{"formula": "Ag3F5", "sg": "C2/m", "xc": "r2SCAN", "Ag 4d partial density of states at the Fermi level per eV per Ag atom": 0.48, "F 2p partial density of states at the Fermi level per eV per F atom": 0.14}
{"formula": "La5Al2Sn5", "sg": "C2/m", "xc": "r2SCAN", "La 5d partial density of states at the Fermi level per eV per La atom": 0.65, "La 4f partial density of states at the Fermi level per eV per La atom": 0.064, "Al 3p partial density of states at the Fermi level per eV per Al atom": 0.18, "Sn 5s partial density of states at the Fermi level per eV per Sn atom": 0.032, "Sn 5p partial density of states at the Fermi level per eV per Sn atom": 0.19}
{"formula": "Zr3V2Ga3", "sg": "P63/mcm", "xc": "r2SCAN", "Zr 4d partial density of states at the Fermi level per eV per Zr atom": 0.58, "V 3d partial density of states at the Fermi level per eV per V atom": 0.64, "Ga 4s partial density of states at the Fermi level per eV per Ga atom": 0.008, "Ga 4p partial density of states at the Fermi level per eV per Ga atom": 0.28}
{"formula": "KCe2Se4", "sg": "Imma", "xc": "r²SCAN+rVV10", "Ce 5d partial density of states at the Fermi level per eV per Ce atom": 0.012, "Ce 4f partial density of states at the Fermi level per eV per Ce atom": 5.28, "Se 4p partial density of states at the Fermi level per eV per Se atom": 0.006}
{"formula": "Ca2MgAg", "sg": "Amm2", "xc": "r2SCAN", "Ca 3d partial density of states at the Fermi level per eV per Ca atom": 0.67, "Ag 4d partial density of states at the Fermi level per eV per Ag atom": 0.025}
{"formula": "HfIr2", "sg": "C2/m", "xc": "r2SCAN", "Hf 5d partial density of states at the Fermi level per eV per Hf atom": 0.24, "Ir 5d partial density of states at the Fermi level per eV per Ir atom": 0.37}
{"formula": "ZrV", "sg": "P4/nmm", "xc": "r2SCAN", "Zr 4d partial density of states at the Fermi level per eV per Zr atom": 0.94, "V 3d partial density of states at the Fermi level per eV per V atom": 0.58}
{"formula": "ZrZnIn", "sg": "P63/mmc", "xc": "r2SCAN", "Zr 4d partial density of states at the Fermi level per eV per Zr atom": 0.78, "Zn 3d partial density of states at the Fermi level per eV per Zn atom": 0.011, "In 5s partial density of states at the Fermi level per eV per In atom": 0.008, "In 5p partial density of states at the Fermi level per eV per In atom": 0.092}
{"formula": "Fe2P3Se", "sg": "Pm", "xc": "r2SCAN", "Fe 3d partial density of states at the Fermi level per eV per Fe atom": 0.29, "P 3p partial density of states at the Fermi level per eV per P atom": 0.075, "Se 4p partial density of states at the Fermi level per eV per Se atom": 0.12}
{"formula": "BaMgIn", "sg": "Pnma", "xc": "r2SCAN", "Ba 5d partial density of states at the Fermi level per eV per Ba atom": 0.98, "In 5s partial density of states at the Fermi level per eV per In atom": 0.031, "In 5p partial density of states at the Fermi level per eV per In atom": 1.68}
{"formula": "Ce3Y5N8", "sg": "R-3m", "xc": "r2SCAN", "Ce 5d partial density of states at the Fermi level per eV per Ce atom": 0.21, "Ce 4f partial density of states at the Fermi level per eV per Ce atom": 1.44, "Y 4d partial density of states at the Fermi level per eV per Y atom": 0.20, "N 2p partial density of states at the Fermi level per eV per N atom": 0.031}
{"formula": "Hf2TaRh", "sg": "P4/mmm", "xc": "r2SCAN", "Hf 5d partial density of states at the Fermi level per eV per Hf atom": 0.62, "Ta 5d partial density of states at the Fermi level per eV per Ta atom": 0.81, "Rh 4d partial density of states at the Fermi level per eV per Rh atom": 0.34}